Compound	Symmetry	Theory	Remark	Pockels coefficient r33 [pm/V]	Pockels coefficient r51 [pm/V]	Pockels coefficient r13 [pm/V]	Pockels coefficient r41 [pm/V]
Y3CuSnS7 (yttrium copper tin sulfide)	P6_3	DFT (r2SCAN)	signs depend on the cell's orientation	-1.11	0.69	0.29	0.06